DFT results

At the TM level, CsOsF6 (R-3m, no. 166) shows a net moment of 0.4 μB/atom.